First-principles data

Q: What does DFT (r2SCAN) give for Sr₆CoRuSi (P6₃/mmc)?
A: The conventional cell volume (Z = 2) is 726.3 Å³ and the volume per atom is 40.35 Å³.

Q: What does r²SCAN+U give for WMo₂O₆ (P321)?
A: The unit cell volume (Z = 3) is 319.9 Å³.